Calculated properties

formula; symmetry; case; theory; result; expt.
BaCu₂Ge₂; Pnma; -; DFT (r2SCAN); "density 6.56 g/cm³; energy above competing phases 92 meV/atom; cohesive energy 3.80 eV/atom; states at Fermi level 0.48 per eV per atom"; -
Th2ZnSi3; Imm2; -; DFT (r2SCAN); "density 8.18 g/cm³; cohesive energy 5.21 eV/atom; states at Fermi level 0.59 per eV per atom"; -
Hf₂PdCu; Amm2; -; DFT (PBE); "density 12.10 g/cm³; energy above competing phases 43 meV/atom; cohesive energy 5.40 eV/atom; states at Fermi level 0.97 per eV per atom"; -
PdSb₂; C2/m; nonmagnetic calculation; DFT (r2SCAN); "density 7.45 g/cm³; cohesive energy 3.17 eV/atom; states at Fermi level 0.392 per eV per atom"; PdSb2 (pyrite, Pa-3): density = 8.625 g/cm³ (298 K)
Ra₂CaCl₆; Immm; -; r²SCAN+rVV10; "density 4.15 g/cm³; energy above competing phases 56 meV/atom; cohesive energy 4.35 eV/atom"; -
La₄O₄TeS; P4/mmm; -; r²SCAN+rVV10; "density 6.22 g/cm³; energy above competing phases 47 meV/atom; cohesive energy 6.76 eV/atom"; -
BaCu₂P₄; I4/mmm; -; r²SCAN+rVV10; "density 4.91 g/cm³; energy above competing phases 48 meV/atom; cohesive energy 4.07 eV/atom; states at Fermi level 0.28 per eV per atom"; -
AgIrO₃; Fd3̄m; -; DFT (r2SCAN); "density 9.07 g/cm³; energy above competing phases 30 meV/atom; cohesive energy 4.31 eV/atom; states at Fermi level 0.28 per eV per atom"; -
LiVSiO₅; C2; -; r²SCAN+U; density 2.92 g/cm³; -
NiAs-type BaO; -; -; DFT (r2SCAN); "density 6.02 g/cm³; energy above competing phases 120 meV/atom; cohesive energy 5.08 eV/atom"; "BaO (halite, Fm-3m): density = 6.09 g/cm³ (calculated from molar volume); BaO (rock salt, Fm-3m): cohesive energy = 235 kcal/mol, or 5.095 eV per atom"
MnAsO4; C2/c; -; r²SCAN+U+rVV10; "density 4.63 g/cm³; energy above competing phases 22 meV/atom"; -
Mn3S14; P-1; -; DFT (PBE); "density 2.10 g/cm³; energy above competing phases 28 meV/atom; cohesive energy 3.49 eV/atom; states at Fermi level 0.05 per eV per atom"; -
BaCa₂Sb₂; P3̄m1; -; r²SCAN+rVV10; "density 3.98 g/cm³; energy above competing phases -34 meV/atom; cohesive energy 3.73 eV/atom"; -
La4Mn2Fe2O11; P1; -; DFT (r2SCAN); "density 6.55 g/cm³; energy above competing phases 86 meV/atom; cohesive energy 6.10 eV/atom; states at Fermi level 0.12 per eV per atom"; -
ScNb₂C₂P; P6₃/mmc; -; DFT (r2SCAN); "density 5.99 g/cm³; energy above competing phases 117 meV/atom; cohesive energy 6.79 eV/atom; states at Fermi level 0.17 per eV per atom"; -
UCoNiSi₂; P4/nmm; -; DFT (r2SCAN); "density 9.24 g/cm³; energy above competing phases 0 meV/atom; cohesive energy 5.50 eV/atom; states at Fermi level 0.34 per eV per atom"; -